With r2SCAN, quasi-harmonic to first order, at constant pressure, with the electrons' part, if any, we obtain for HfO2 (Pbcn, orthorhombic) a constant-pressure heat capacity Cp at 300 K computed with the r2SCAN functional of 57.6 J/(mol K). Measurements on HfO2 (phase not stated) find a heat capacity of 60.3 J/(mol K) (298 K). With r2SCAN, quasi-harmonic to first order, at constant pressure, with the electrons' part, if any, we obtain for AgZn2AlTe4 (I-42m) a constant-pressure heat capacity Cp at 300 K computed with the r2SCAN functional of 192.0 J/(mol K). With r2SCAN+rVV10, quasi-harmonic to first order, at constant pressure, with the electrons' part, if any, we obtain for NaC3 (P-3m1, trigonal) a constant-pressure heat capacity Cp at 300 K computed with the r2SCAN functional of 54.0 J/(mol K). Calculations on LiNi3 (Imm2) with r2SCAN, quasi-harmonic to first order, at constant pressure, with the electrons' part, if any yield a constant-pressure heat capacity Cp at 300 K computed with the r2SCAN functional of 90.8 J/(mol K). With r2SCAN, quasi-harmonic to first order, at constant pressure, with the electrons' part, if any, we obtain for IrRhB2 (P-6m2, hexagonal) a constant-pressure heat capacity Cp at 300 K computed with the r2SCAN functional of 82.0 J/(mol K). Calculations on Y2Ni7 (R-3m) with r2SCAN, quasi-harmonic to first order, at constant pressure, with the electrons' part, if any yield a constant-pressure heat capacity Cp at 300 K computed with the r2SCAN functional of 218.7 J/(mol K). With r2SCAN, quasi-harmonic to first order, at constant pressure, with the electrons' part, if any, we obtain for Al2NiMn (P4/mmm, tetragonal) a constant-pressure heat capacity Cp at 300 K computed with the r2SCAN functional of 92.0 J/(mol K). Calculations on AlNi6W (P4/mmm, tetragonal) with r2SCAN, quasi-harmonic to first order, at constant pressure, with the electrons' part, if any yield a constant-pressure heat capacity Cp at 300 K computed with the r2SCAN functional of 188.8 J/(mol K). With r2SCAN, quasi-harmonic to first order, at constant pressure, with the electrons' part, if any, we obtain for NaN3 (Pnnm) a constant-pressure heat capacity Cp at 300 K computed with the r2SCAN functional of 74.4 J/(mol K). Measurements on NaN3 (R-3m) find a heat capacity of 76.6 J/(mol K) (298 K). With r2SCAN, quasi-harmonic to first order, at constant pressure, with the electrons' part, if any, we obtain for Bi4Au3Sm3 (I-43d, cubic) a constant-pressure heat capacity Cp at 300 K computed with the r2SCAN functional of 252 J/(mol K). With r2SCAN, quasi-harmonic to first order, at constant pressure, with the electrons' part, if any, we obtain for AlNb3C2 (P63/mmc, hexagonal) a constant-pressure heat capacity Cp at 300 K computed with the r2SCAN functional of 118.8 J/(mol K). With r2SCAN, quasi-harmonic to first order, at constant pressure, with the electrons' part, if any, we obtain for InPd2Ca2 (C2/c, monoclinic) a constant-pressure heat capacity Cp at 300 K computed with the r2SCAN functional of 124.5 J/(mol K). Calculations on Zn2CaN2 (P-3m1, trigonal) with r2SCAN, quasi-harmonic to first order, at constant pressure, with the electrons' part, if any yield a constant-pressure heat capacity Cp at 300 K computed with the r2SCAN functional of 106.0 J/(mol K). Calculations on ScAlB2O6 (R-3, rhombohedral) with r2SCAN, quasi-harmonic to first order, at constant pressure, with the electrons' part, if any yield a constant-pressure heat capacity Cp at 300 K computed with the r2SCAN functional of 149 J/(mol K). Calculations on CdDyCsTe3 (Cmcm, orthorhombic) with r2SCAN+rVV10, quasi-harmonic to first order, at constant pressure, with the electrons' part, if any yield a constant-pressure heat capacity Cp at 300 K computed with the r2SCAN functional of 150.0 J/(mol K). Calculations on In2CdGeAs4 (I-42m, tetragonal) with r2SCAN+rVV10, quasi-harmonic to first order, at constant pressure, with the electrons' part, if any yield a constant-pressure heat capacity Cp at 300 K computed with the r2SCAN functional of 189.6 J/(mol K).